r2SCAN+rVV10 run on rhombohedral SnNb2S4 (space group R-3m, rhombohedral) finished: magnetic moment = 0.00 μB per formula unit
HSE06 run on monoclinic Ge4Se3S (space group Pm, monoclinic) finished: total magnetic moment = 0.00 μB per formula unit